First-principles data

Formula  Symmetry  Theory  Remark  Total magnetic moment [μB/formula unit]
MgZnTeSe  R3m  r²SCAN+rVV10  -  0.00
CaAu2Ga2  P4/nmm  r²SCAN  -  0.00
CeGe2MnRu  I-4m2, No. 119  r²SCAN  -  3.67
half-Heusler AsBeLi  -  HSE  -  0.00
Hg2ILa2  P63/mmc, No. 194  r²SCAN+rVV10  the magnetic order is undecided  0.64
Au5Co4In  P4/mmm, No. 123  LDA (VWN)  another spin order may be lower  6.46
CaPdPtGe2  I-4m2  r²SCAN  -  0.00
H4HfLu  P4/mmm, No. 123  r²SCAN+rVV10  -  0.00
GaTc2Zr3  P4/mmm, No. 123  r²SCAN  -  0.00
Ba4MnOS4  P4/nmm  r²SCAN  -  0.00
CaCu4P2  P42/mnm  GGA-PBEsol  -  0.00
IrK2O6Ta  Fm-3m, No. 225  r²SCAN  -  2.0
Al2N11ZnZr7  P31m, No. 157  r²SCAN  -  0.00
Be5Co  P-3m1, No. 164  r²SCAN  -  0.89
Cl8I2Os  C2/m, No. 12  r²SCAN+rVV10  -  0.00
BaBr8MnSn2  P-1, No. 2  r²SCAN+U+rVV10  -  0.00
full-Heusler Co2SnTi  -  GGA-PBEsol  -  1.99
C3In2S6Zr6  P-31m, No. 162  r²SCAN  -  0.00
AgCoFeV  Pmmm, No. 47  r²SCAN  doubtful: it relaxed to a cell whose proportions differ from the given one's by over 8%; another spin order may be lower  1.51
Mg2MnS6Y2  C2/m, No. 12  TASK  another spin order may be lower  5.00
MnFeCoNi  P3m1  r²SCAN  another spin order may be lower  8.76
RbCaAs  F-43m  r²SCAN+rVV10  -  0.00
Cs2CdSiSe4  C2/c  r²SCAN+rVV10  -  0.00
AlBa2O6Os  Fm-3m, No. 225  GGA-PBEsol  not the ground state  2.65